{"formula": "cubic ErRh3C", "sg": "Pm-3m", "xc": "r2SCAN", "formation energy from the elements [eV/atom]": -0.61}
{"formula": "hexagonal YSiGe", "sg": "P6/mmm", "case": "2 + 2 superlattice", "xc": "HSE06", "formation energy from the elements [eV/atom]": -0.50}
{"formula": "Ag2HgSnTe2S2", "sg": "C2", "xc": "r2SCAN+rVV10", "formation energy from the elements [eV/atom]": -0.21}
{"formula": "trigonal ordered CeSiI0.5Br0.5", "sg": "P3m1", "xc": "r2SCAN+rVV10", "formation energy from the elements [eV/atom]": -1.29}
{"formula": "LiMgAlSi3As6", "sg": "P21", "xc": "r2SCAN", "formation energy from the elements [eV/atom]": -0.38}
{"formula": "orthorhombic SrBiAs", "sg": "Cmcm", "xc": "r2SCAN+rVV10", "formation energy from the elements [eV/atom]": -0.82}
{"formula": "trigonal diindium sulfide", "sg": "P-3m1", "xc": "HSE06", "remark": "doubtful: it includes the strain energy of another functional's geometry", "formation energy from the elements [eV/atom]": -0.28}
{"formula": "hexagonal La2AgSi3", "sg": "P-6m2", "xc": "r2SCAN", "formation energy from the elements [eV/atom]": -0.65}
{"formula": "orthorhombic RbKSbF5", "sg": "Cmcm", "xc": "HSE06", "formation energy from the elements [eV/atom]": -2.70}
{"formula": "orthorhombic MoCo3NiSi7", "sg": "Pmm2", "xc": "vdW-DF2", "remark": "doubtful: it includes the strain energy of another functional's geometry", "formation energy from the elements [eV/atom]": -0.01}
{"formula": "LaRhPd2Ga4", "sg": "R-3m", "xc": "r2SCAN", "formation energy from the elements [eV/atom]": -0.73}
{"formula": "triclinic RbFe2AuCl8", "sg": "P-1", "xc": "r2SCAN+U+rVV10", "formation energy from the elements [eV/atom]": -1.09}
{"formula": "Mn2Rh4Ir3", "sg": "C2/m", "xc": "r2SCAN", "formation energy from the elements [eV/atom]": -0.21}
{"formula": "tetragonal SrCrF4", "sg": "I4/mcm", "xc": "r2SCAN+U", "formation energy from the elements [eV/atom]": -3.50}
{"formula": "monoclinic Ba4Tb8Rh14Ir9", "sg": "P2/m", "xc": "r2SCAN", "formation energy from the elements [eV/atom]": -0.57}
{"formula": "monoclinic La3Cu2Ga4", "sg": "C2/m", "xc": "r2SCAN", "formation energy from the elements [eV/atom]": -0.56}
{"formula": "cubic Zn2Ge3O8", "sg": "P4332", "xc": "r2SCAN", "formation energy from the elements [eV/atom]": -1.78}
{"formula": "orthorhombic Au4Si", "sg": "C2221", "xc": "r2SCAN+SOC", "remark": "doubtful: it includes the strain energy of another functional's geometry", "formation energy from the elements [eV/atom]": -0.02}
{"formula": "monoclinic BaAgPuO5", "sg": "C2/c", "xc": "r2SCAN", "formation energy from the elements [eV/atom]": -2.24}
{"formula": "ZrMn6GaSi5", "sg": "P-6m2", "xc": "SevenNet-0 (machine-learned potential)", "formation energy from the elements [eV/atom]": -0.48}
{"formula": "tetragonal VMo2O6", "sg": "P42/mnm", "xc": "r2SCAN+rVV10", "formation energy from the elements [eV/atom]": -2.31}
{"formula": "monoclinic CuAuAgIn", "sg": "P21/m", "case": "2 + 2 superlattice", "xc": "vdW-DF2", "remark": "doubtful: it includes the strain energy of another functional's geometry", "formation energy from the elements [eV/atom]": 0.20}
{"formula": "delafossite silver indium oxide", "sg": "R-3m", "xc": "rVV10", "formation energy from the elements [eV/atom]": -1.17}
{"formula": "orthorhombic LuNiSi3", "sg": "Cmmm", "xc": "r2SCAN+D3", "formation energy from the elements [eV/atom]": -0.71}